Computed values

compound & space group & method & volume per atom [Å3/atom] \\
\hline
C16H30Al2N2O2 & No. 2 & r²SCAN+rVV10 & 8 \\